First-principles data

## BaGe2As2 in P4_2mc, no. 105
r²SCAN+rVV10 results
occupied As 4s band centre relative to the VBM: -10.55 eV
As 4p PDOS per atom integrated over occupied states: 4.0
occupied As 4p band centre relative to the VBM: -2.58 eV

## HgBe2SeTe2 in C222, no. 21
DFT (r2SCAN) results
crystallographic density D_x: 6.787 g/cm³
⟨d_NN⟩: 2.514 Å
cell length a: 3.959 Å
unit cell dimension b: 7.230 Å
unit-cell edge length c: 9.451 Å
mean distance between the beryllium site and the 4 closest atoms: 2.451 Å

## Rb3NbSeTe3 in R3m, no. 160, under biaxial strain of +2.4% in the (0001) plane
DFT (LDA) results
mean atomic volume: 38.4 Å^3/atom

## V3Rh in Pm-3n
DFT (r2SCAN) results
V RMS displacement per axis at 0 K: 0.039 Å
Rh RMS displacement per axis at 0 K: 0.032 Å

## SrAgScTe3 in P21/m
r²SCAN+rVV10 results
E_hull: 0.0 meV/atom
cohesive energy: 4.12 eV/atom
crystallographic density D_x: 5.89 g/cm³
heat of formation with spin-orbit effects included: -1.305 eV/atom

## Ti5Ni5Ge6 in Pm, no. 6, neutral antisite germanium on the nickel sublattice (Ge(Ni)) (site 2 of 4), 32-atom cell, μ_i = μ_i(pure element)
hybrid DFT (HSE06) results
remark: doubtful: it includes the strain energy of another functional's geometry
formation energy: 0.36 eV

## Mg3Zr2 in R-3m, no. 166
DFT (r2SCAN) results
ε″ (interband, 0.5 eV): 108
ε″ (interband, 0.75 eV): 97
ε″ (interband, 1 eV): 67
ε″ (interband, 1.25 eV): 52
ε″ (interband, 1.5 eV): 37
ε″ (interband, 2 eV): 21

## non-crystalline Si13.5Al10.8B7.7Mg6.6O61.4
r²SCAN+rVV10 results
remark: a learned potential made the glass
harmonic phonon specific heat at 500 K: 1.04 J/g·K
harmonic phonon specific heat at 600 K: 1.11 J/g·K

## HfTi2V in P4/mmm
DFT (r2SCAN) results
lightness (L*): 75
a* (CIELAB colour): 1
yellowness (b*): 0.00
CIELAB chroma: 1

## Nb2CrMn5B2 in P4/mbm, no. 127
DFT (r2SCAN) results
shortest Mn–B distance: 2.17 Å
shortest Cr–Mn distance: 2.51 Å
shortest Nb–B distance: 2.52 Å

## bismuth oxytelluride (Bi2O2Te) in I4/mmm, no. 139, substitutional indium on the bismuth site (In(Bi)), 1 in every 10 substituted
hybrid DFT (HSE06) results
calculated widest gap in the density of states around E_F: 0.461 eV
calculated occupied-unoccupied gap: 0.461 eV

## AlZrIn6 in P4/mmm
DFT (PBEsol) results
ρ(300 K): 28.2 micro-ohm cm

## ordered Hf0.75Zr0.25N in Pmmm, no. 47
hybrid DFT (HSE06) results
mean atomic volume: 11.6 Å^3/atom

## AgVP2O7 in P2_1/c, no. 14, (100) surface plane, outermost layer O, subsurface O and P, from the bulk band edges
hybrid DFT (HSE06) results
surface electron affinity: 4.03 eV

## CdZnS2 in Pmc2_1, no. 26
hybrid DFT (HSE06) results
optical dielectric constant: 5.13
n: 2.26
birefringence Δn: 0.034
electronic zero-frequency reflectivity R(0): 0.150
electronic polarizability: 12.3 Å³ per formula unit

## yttrium pentaphosphate (YP5O14) in C2/c, no. 15, hydrogen interstitial (H(i)), at the chemical potential limit most favorable to the defect
r²SCAN with HSE06 band edges results
E_form at the VBM (q = +1): -2.19 eV
E_form at the VBM (q = -1): 5.59 eV

## Sc7Pd2Se2 in Imm2, no. 44
DFT (r2SCAN) results
Sc 3d projected DOS at the Fermi level (states/eV per Sc atom): 1.08
Pd 4d projected DOS at the Fermi level (states/eV per Pd atom): 0.12
Se 4p projected DOS at the Fermi level (states/eV per Se atom): 0.035

## VMo2O6 in P4_2/mnm, no. 136
hybrid DFT (HSE06) results
calculated energy band gap: 0.79 eV

## Pd5BiSe in P4/mmm
DFT (r2SCAN) results
lightness (L*): 80
a* (CIELAB colour): 1
yellowness (b*): 3
CIELAB chroma: 3

## Nb4FeSi3 in I4/mcm, no. 140
DFT (r2SCAN) results
electric field gradient (EFG) V_zz at niobium nuclei: 3.15 ×10²¹ V/m²
quadrupole asymmetry parameter for niobium: 0.26
Nb quadrupolar coupling constant C_Q (absolute value): 24.4 MHz
highest pure quadrupole resonance frequency of niobium: 4.04 MHz
electric field gradient (EFG) V_zz at iron nuclei: -4.17 ×10²¹ V/m²
quadrupole asymmetry parameter for iron: 0.00

## CuNi3Pd2Te8 in R3m
DFT (r2SCAN) results
Ni quadrupolar coupling constant C_Q (absolute value): 7.76 MHz
highest pure quadrupole resonance frequency of nickel: 3.92 MHz

## Ca3Mg2Cu2Sb4 in P-3m1, no. 164
r²SCAN+rVV10 results
calculated min. direct gap: 1.13 eV
calculated SOC-corrected band gap: 0.18 eV

## AuAl5S8 in F-43m, no. 216, temperature: 600 K
DFT (r2SCAN) results
lattice component of thermal conductivity (κ_l): 1.3 W/mK
phonon thermal conductivity of the isotopically pure crystal: 1.3 W/mK
κ_L at 100 nm grain size: 1.2 W/mK
lattice thermal diffusivity: 0.60 mm²/s
C_V/V: 2.17 MJ/(m³ K)
mode-heat-capacity-weighted average anharmonic linewidth as a percentage of frequency: 6.0

## Fm-3m Al(110) on Cmcm KCuO2(110)
r²SCAN+rVV10 results
minimum atom–atom distance between film and substrate: 1.77 Å
interfacial dipole: 1.41 eV